Computed values

## NbMnCo2 in P4/mmm
r2SCAN meta-GGA results
magnetisation: 1.30 T
spin polarisation at Fermi level: 71 %

## BaMnBr6 in C2/c
r2SCAN+U+rVV10 results
magnetisation: 0.14 T

## RhTi4S8 in C2/m
r2SCAN meta-GGA results
magnetisation: 0.025 T
spin polarisation at Fermi level: -19 %

## Tl2NpI2Cl4 in C2/m
r2SCAN+rVV10 results
magnetisation: 0.12 T

## Ba5Pt2AlO11 in Pnma
r2SCAN meta-GGA results
magnetisation: 0.038 T
spin polarisation at Fermi level: -98 %

## Fe2Ni8In in C2/m
r2SCAN meta-GGA results
magnetisation: 0.97 T
spin polarisation at Fermi level: -51 %

## K4CaCe3S8 in R-3m
r2SCAN+rVV10 results
magnetisation: 0.054 T
spin polarisation at Fermi level: 100 %

## GdCo4B4 in P4_2/nmc
r2SCAN meta-GGA results
magnetisation: 1.28 T
spin polarisation at Fermi level: 63 %

## NaCoHfS3 in P2_1/m
r2SCAN meta-GGA results
magnetisation: 0.20 T

## Ba10MgMn6O24F2 in P1
r2SCAN+U results
magnetisation: 0.22 T

## Cs3Mg2PuBr9 in P-3m1
r2SCAN+U results
magnetisation: 0.14 T

## Ac3CuMn2O9 in P-3m1
r2SCAN+U results
magnetisation: 0.38 T
spin polarisation at Fermi level: 100 %

## Cs2NpBr4F2 in C2/m
r2SCAN+U results
magnetisation: 0.11 T

## NaRu2(P2O7)2 in P-1
r2SCAN meta-GGA results
magnetisation: 0.14 T
spin polarisation at Fermi level: -100 %

## Sr2GaAsN in P2_1/m
r2SCAN meta-GGA results
magnetisation: 0.040 T
spin polarisation at Fermi level: -34 %

## CuNi3S8 in R-3
r2SCAN meta-GGA results
magnetisation: 0.098 T
spin polarisation at Fermi level: 50 %

## Zr2MnNi9 in P4/mmm
r2SCAN meta-GGA results
magnetisation: 0.44 T
spin polarisation at Fermi level: -22 %

## K2PuO2Cl4 in C2/m
r2SCAN+U results
magnetisation: 0.10 T

## Nb2CrIr9 in P4/mmm
r2SCAN meta-GGA results
magnetisation: 0.10 T
spin polarisation at Fermi level: 37 %

## Zr2IrAu in P4/mmm
r2SCAN meta-GGA results
magnetisation: 0.071 T
spin polarisation at Fermi level: 4 %

## Eu3Pd2 in R-3
r2SCAN meta-GGA results
magnetisation: 1.83 T
spin polarisation at Fermi level: 36 %

## CsTlNbCl6 in C2/c
r2SCAN+rVV10 results
magnetisation: 0.040 T

## RuI2Br in Ama2
r2SCAN+rVV10 results
magnetisation: 0.094 T
spin polarisation at Fermi level: -100 %

## Ta3Mn3N in I4_1md
r2SCAN meta-GGA results
magnetisation: 0.32 T
spin polarisation at Fermi level: 22 %

## CrNi12Al3 in P4/mmm
r2SCAN meta-GGA results
magnetisation: 0.038 T
spin polarisation at Fermi level: -73 %

## TaNiRhIr in Pmmm
r2SCAN meta-GGA results
magnetisation: 0.14 T
spin polarisation at Fermi level: -43 %

## Pu3Pb in Pm-3m
r2SCAN meta-GGA results
magnetisation: 1.89 T
spin polarisation at Fermi level: 83 %

## CrFe2AlC in P4/mmm
r2SCAN meta-GGA results
magnetisation: 0.075 T
spin polarisation at Fermi level: -18 %

## Rb2MoF6 in P-3m1
r2SCAN+U results
magnetisation: 0.16 T

## CeYCl5 in P2_1/m
r2SCAN+U results
magnetisation: 0.13 T

## MnOF in Pm
r2SCAN+U results
magnetisation: 0.93 T
spin polarisation at Fermi level: 100 %

## Cs3UCl8 in P6_3mc
r2SCAN+U results
magnetisation: 0.028 T